DFT results

| Compound | Symmetry | Method | Result |
|---|---|---|---|
| Y3RuB7 | Cmcm | r2SCAN meta-GGA | C_abs/V of a small sphere in water (400–700 nm) 11 μm²/μm³; C_abs/V of a small sphere in water (700–1350 nm) 4.8 μm²/μm³ |
| La8SnSb5 | I-4 | r2SCAN+rVV10 | La 5d orbital occupancy per atom 2.2; centroid of the occupied La 5d PDOS (E_F = 0) -2.03 eV; La 4f orbital occupancy per atom 0.1; centroid of the occupied La 4f PDOS (E_F = 0) -1.67 eV; Sn 5s orbital occupancy per atom 1.3; centroid of the occupied Sn 5s PDOS (E_F = 0) -7.03 eV |
| BaCe2CuS5 | I4/mcm | r2SCAN meta-GGA | magnetic moment 0.11 Bohr magnetons per atom |
| RbSiH3 | P21/m | r2SCAN meta-GGA | mean force-constant self-term for Rb 25 N/m; mean force-constant self-term for Si 259 N/m; mean force-constant self-term for H 92 N/m |